Simulation summary

Formula, Space group, Method, Result, observed
CsEuPSe4, P2_1/m, r2SCAN+rVV10, net magnetic moment 0.0 μB per atom, -
pyrochlore Tb2Ti2O7, -, r2SCAN, density 6.74 g/cm³; energy above competing phases 16 meV/atom, density 6700 kg/m³